A15 Mo3Ga (Pm-3n); DFT (r2SCAN); conventional cell volume 120.5 Å³; number of formula units Z 2